DFT results

With GGA-PBE, we obtain for PrNi2Sb2 in P4/nmm a unit cell volume (Z = 2) of 202.0 Å³.
With r2SCAN+U+rVV10, we obtain for ZnFeOCl3 in P-4m2 a unit cell volume of 258.5 Å³ and a number of atoms in the cell of 12.
Calculations on BaIn4Bi2 in P42/mnm with GGA-PBEsol yield a unit cell volume of 440.4 Å³ and a number of formula units Z of 2.
With BEEF-vdW, we obtain for ZrRhAg2 in I4/mmm a unit cell volume of 141.6 Å³ and a number of formula units Z of 2.
With GGA-PBE, we obtain for InGa2AlSb4 in Pm a unit cell volume of 253.3 Å³, a number of formula units Z of 1 and a volume per atom of 31.66 Å³.
Calculations on SrZn2As2 in I4/mmm with r2SCAN meta-GGA yield a unit cell volume (Z = 2) of 217.4 Å³.
Calculations on rock-salt TiC in Fm-3m with PET-OMAD-S (machine-learned potential) yield a unit cell volume of 79.13 Å³ and a number of formula units Z of 4.
With r2SCAN meta-GGA, we obtain for Zr6ReZn5 in Cmmm a unit cell volume of 439.4 Å³ and a number of atoms in the cell of 24.